Computed values

[HSE06] ordered Hf0.5Zr0.5Nb in Cmm2, orthorhombic: average DOS within approximately ±0.4 eV of the Fermi level = 1.091 states/eV per atom